DFT results

r²SCAN predicts that the MgH₂Se₂O₈(010) surface (P2₁/c) (terminated by half a layer of O, with Se, O, half a layer of O, O, H, Mg, H, O, 2 O, O, Se, Se, O, 2 O and O beneath, from the bulk band edges) has a surface IP of 10.15 eV.
HSE gives the (011) surface of Ba2SnS3F2 (Pnma) (ending in Ba over S, from the bulk band edges) a surface IP of 5.61 eV.
HSE gives the (11-20) face of yttrium selenide fluoride (YSeF) (P6₃/mmc) (3.9 Å film) a surface IP of 7.07 eV.
r2SCAN+rVV10 gives the (110) surface of CdIn2GeAs4 (I-42m) (ending in CdGeAs2 over As, from the bulk band edges) a surface IP of 5.14 eV.
r²SCAN gives the (10-14) surface of Ba2HgO3 (R-3m) a surface IP of 3.94 eV.
DFT-LDA gives a sheet of GaB₃N₂P₂ (+2% uniaxial strain in its plane, at right angles to a shortest lattice vector, other dimensions held) (remark: doubtful) an IP of 5.40 eV.
r2SCAN+rVV10 gives the (101) surface of Mg2HgCdSe4 (I-42m) (ending in half a plane of Se over Hg, from the bulk band edges) a surface IP of 6.61 eV.
r²SCAN gives the (001) surface of Rb2Pt(CN)4 (Imma) (ending in 2 N over half a plane of Rb and 2 C, from the bulk band edges) a surface IP of 6.35 eV.